Simulation summary

crystal  symmetry  method  result
RbNa$_2$PmI$_6$  R3, No. 146  r2SCAN+rVV10  conventional cell volume (hexagonal axes, 30 atoms) 1264 Å³
ordered InP$_{0.5}$Sb$_{0.5}$  P3m1, No. 156  RPBE  conventional cell volume 128.1 Å³; number of atoms in the cell 4
ordered Hf$_{0.25}$Zr$_{0.75}$GaSb  I4mm, No. 107  PBEsol  conventional cell volume 503.5 Å³; number of atoms in the cell 24; volume per atom 20.98 Å³
Cr$_5$W$_4$  P-3m1, No. 164  PET-OMat-S (machine-learned potential)  cell volume 123.1 Å³; number of formula units Z 1
indium monoarsenide  P-6m2, No. 187  AM05  cell volume V (2 atoms) 43.44 Å³
GaAlSb$_2$  R3m, No. 160  PBE+D3  unit cell volume (hexagonal axes) 356.4 Å³; number of formula units Z 3
CrAl$_3$  P6$_3$/mmc, No. 194  LDA  cell volume V 110.7 Å³; number of formula units Z 2; volume per atom 13.83 Å³
C$_4$H$_4$CuN$_4$O$_6$  Pmna, No. 53  r2SCAN+rVV10  cell volume (38 atoms) 389.1 Å³; volume per atom 10.24 Å³
CsNaPb2Cl6  P4/mmm  PBEsol  unit cell volume 349.8 Å³; number of atoms in the cell 10
Cs$_2$Rb$_2$AuI$_2$Br  Cmmm, No. 65  WC  unit-cell volume (16 atoms) 736.6 Å³
Ti$_8$AgAuIn$_6$  I4/mmm, No. 139  MACE-MPA-0 (machine-learned potential)  unit cell volume 595.5 Å³; number of atoms in the cell 32; volume per atom 18.61 Å³
Ba$_2$PuAmO$_6$  Fm-3m, No. 225  r2SCAN  unit cell volume (Z = 4) 678.4 Å³